Simulation summary

According to DFT (r2SCAN), SnTaS2 [P-6m2] has a magnetic moment per formula unit of 0.00 μB.

At the DFT (r2SCAN) level, cubic Ga$_3$Y [Pm$\bar{3}$m] shows a total spin moment per formula unit of 0.00 μB.

According to DFT (r2SCAN), tetragonal TiSmGe [P4/nmm] (remark: 4f moments left out) has a magnetic moment of 0.44 μB/formula unit.

According to hybrid DFT (HSE06), Fe3SnCd2 [P4/mmm] (remark: another spin order may be lower) has a net magnetic moment of 8.64 μB per formula unit.